DFT results

PBEsol+U run on rhombohedral barium strontium manganese oxide (Ba₂SrMn₂O₈) (R3̄m) (remark: doubtful: it includes the strain energy of another functional's geometry) finished: mixing energy relative to Ba₃Mn₂O₈ and Sr₃Mn₂O₈ in the R3̄m structure = 11.53 meV/atom